Computed values

Calculations on monoclinic Al13Os4 (C2/m) with DFT (r2SCAN) yield an average net Bader charge per Os atom of -5.76 e and an average net Bader charge per Al atom of 1.77 e.
With r2SCAN + SOC, we obtain for CB electrons in orthorhombic GaSbO4 (Cmmm) an absolute Seebeck coefficient S(T = 900 K) at doping level N = 1e+18 cm⁻³ of -458 μV/K, an absolute Seebeck coefficient S(T = 900 K) at doping level N = 1e+19 cm⁻³ of -264 μV/K and an absolute Seebeck coefficient S(T = 900 K) at doping level N = 1e+20 cm⁻³ of -102 μV/K.
Calculations on LaPdCuZn (R3m) with DFT-PBEsol yield a density of states N(E) averaged over approximately EF ± 0.2 eV of 0.604 states/eV per atom and a Fermi-surface average of vF of 4.898 10⁵ m/s.
With HSE06+D3(BJ), we obtain for monoclinic C4H4N6S2 (C2/c) (at p = 8 GPa) (remark: doubtful: the cell isn't fully relaxed) a calculated E_gap of 4.71 eV.
Calculations on tetragonal ordered Ta0.2Nb0.8 (I4/m) with DFT (r2SCAN) yield an elastic constant C16 of -15.5 GPa.
With DFT (LDA), we obtain for tetragonal Al4NiCo5Ta2 (I4/mmm) (remark: doubtful: it includes the strain energy of another functional's geometry) a ΔE_mix vs. P4/mmm TaCo3Al2 and P4/mmm TaNi3Al2 of 0.222 meV/atom.
Calculations on rhombohedral Ga4Rh2NiLa (R-3m) with DFT (r2SCAN) yield a La 5d PDOS at EF (states/eV/La atom) of 0.54, a La 4f PDOS at EF (states/eV/La atom) of 0.13, a Ni 3d PDOS at EF (states/eV/Ni atom) of 0.46, a Rh 4d PDOS at EF (states/eV/Rh atom) of 0.54, a Ga 4s PDOS at EF (states/eV/Ga atom) of 0.043 and a Ga 4p PDOS at EF (states/eV/Ga atom) of 0.25.
Calculations on tetragonal Al4P2AsSb (P-42m) with DFT-PBEsol yield a cell volume per atom of 23.1 Å³/atom.
With r2SCAN+rVV10, we obtain for amorphous Se-Sn (6 at.% Sn, balance Se) (remark: a learned potential made the glass; its conductivities tend to be high) a Cahill–Pohl κ_min at room temperature of 0.22 W/m·K, a Cahill–Pohl κ_min(T → ∞) of 0.23 W/m·K, a longitudinal speed of sound of 1.96 km s⁻¹ and a transverse sound speed cT of 1.03 km s⁻¹.
With DFT-PBEsol, we obtain for rhombohedral Al3In2P4Sb (R3m) (ε_biax = +2% in the (11-20) plane, all other strains zero) a lowest optical phonon frequency at Γ (imaginary shown as negative) of 41.14 cm^-1.
With DFT (r2SCAN), we obtain for YHf3Rh4 (R-3m) a (ρλ)_max (worst transport axis) of 23.5 ×10⁻¹⁶ Ω m².
Calculations on Al at the Si position (Al_Si) in chalcopyrite CdSiAs2 (I-42d) (growth conditions most conducive to defect formation) with r2SCAN with HSE06 band edges yield a defect formation enthalpy with the Fermi energy at midgap of 0.06 eV.
Calculations on hexagonal InAuO2 (P63/mmc) with DFT (r2SCAN) yield a linear pressure coefficient of Eg of 10.2 meV/GPa, a calculated bandgap volume deformation potential αV of -1.34 eV, a calculated direct-gap volume deformation potential aV of -3.49 eV and a bulk modulus −V(∂P/∂V) of 132 GPa.
Calculations on tetragonal CrGeSbO6 (P42nm) (at 300 kelvin) with r2SCAN+U yield a median mean free path of heat-carrying phonons of 120 nm, a κ-weighted median phonon speed of 4.3 km s⁻¹ and a τ_median of heat-conducting phonons of 22 ps.
With HSE06 + SOC, we obtain for electrons in SrS3 (P-421m) an absolute Seebeck coefficient S(T = 300 K) at doping level N = 1e+18 cm⁻³ of -502 μV/K, an absolute Seebeck coefficient S(T = 300 K) at doping level N = 1e+19 cm⁻³ of -307 μV/K, an absolute Seebeck coefficient S(T = 300 K) at doping level N = 1e+20 cm⁻³ of -137 μV/K and an absolute Seebeck coefficient S(T = 300 K) at doping level N = 1e+21 cm⁻³ of -65 μV/K.
Calculations on trigonal InMnTlBr6 (P-31c) with r2SCAN+U+rVV10 shifted to the HSE06 gap yield a no(589 nm) of 2.05 and a refractive index along the c axis at 589 nm of 2.06.
With r2SCAN+rVV10, we obtain for orthorhombic La3Sb2P (Fddd) an unscreened plasma frequency of 1.01 eV, a root-mean-square Fermi velocity of 3.89 ×10⁵ m/s, a ρλ of 199 ×10⁻¹⁶ Ω m², a smallest intraband plasma frequency of 0.98 eV, a highest plasma frequency ωp in any direction of 1.05 eV and a resistivity–mean free path product along the best axis of 188 ×10⁻¹⁶ Ω m².
Calculations on K4Ag3SnF14 (R-3m) with hybrid DFT (HSE06) yield a calculated E_gap of 2.25 eV.
Calculations on a two-dimensional (2D) nanosheet of monoclinic ordered PtS1.5Se0.5 (Cm) (1L nanosheet) with HSE06+D3 yield a cleavage energy of 0.34 J m⁻².
Calculations on rhombohedral ordered In0.5Al0.5Te (R-3m) with DFT-PBEsol yield a cell volume per atom of 27.3 Å³/atom.
With r2SCAN, for the best-conducting or the mean polarisation, we obtain for hexagonal Zr5Si3N (P63/mcm) (wavelength: 920, thickness: 10) (remark: above a zero of ε1 at 0.69 eV that is too damped to count) a lowest plasmon energy (best-conducting or mean polarization) of 17.27 eV.
With r2SCAN + SOC, we obtain for Ag3AuSe2 (I4132) an energy separation of the spin-split valence bands of 28 meV, a CB spin splitting of 0.00 meV and a linear spin-splitting coefficient of the conduction band of 0.08 eV Å.
With DFT (r2SCAN), we obtain for tetragonal AlPt2Zr2 (P4/mbm) a N(EF) of 0.54 per eV per atom.
With DFT (r2SCAN), we obtain for PbMnPaO6 (C2) a conduction-band density-of-states effective mass of 1.5 m_0, a 300 K effective density of conduction-band states NC of 4.7e+19 per cm³, a spacing of the two lowest conduction bands in the spin channel of the CBM of 0.21 eV, a mh of 7.5 m_0, a hole DOS mass mdh of 8.6 m_0 and an effective density of states in the valence band at room temperature of 6.4e+20 per cm³.